{"formula": "Lu6In2N", "sg": "Fm-3m, cubic", "xc": "PET-OMat-S (machine-learned potential)", "shear modulus (Hill average) [GPa]": 44.44, "Young's modulus (Hill average) [GPa]": 109.3, "elastic constant C11 [GPa]": 114.0, "elastic constant C12 [GPa]": 44.37, "elastic constant C44 [GPa]": 52.30, "Poisson's ratio (Hill average)": 0.230}
{"formula": "Ti2NiAl2", "sg": "R3m, rhombohedral", "xc": "SevenNet-0 (machine-learned potential)", "shear modulus (Hill average) [GPa]": 10.53, "Young's modulus (Hill average) [GPa]": 30.64, "elastic constant C11 [GPa]": 132.8, "elastic constant C12 [GPa]": 103.3, "elastic constant C13 [GPa]": 95.15, "elastic constant C33 [GPa]": 174.2}
{"formula": "AgTaCu2", "sg": "P-6m2, hexagonal", "xc": "PET-OMAD-S (machine-learned potential)", "shear modulus (Hill average) [GPa]": 28.83, "Young's modulus (Hill average) [GPa]": 81.04, "elastic constant C11 [GPa]": 176.8, "elastic constant C12 [GPa]": 155.9, "elastic constant C13 [GPa]": 87.95, "elastic constant C33 [GPa]": 266.0}
{"formula": "MgZn2S3", "sg": "Cmc21, orthorhombic", "xc": "r2SCAN", "shear modulus (Hill average) [GPa]": 29.10, "Young's modulus (Hill average) [GPa]": 76.96, "Poisson's ratio (Hill average)": 0.322, "longitudinal speed of sound in a polycrystal [km/s]": 5.722, "transverse speed of sound in a polycrystal [km/s]": 2.930, "elastic Debye temperature [K]": 357.0}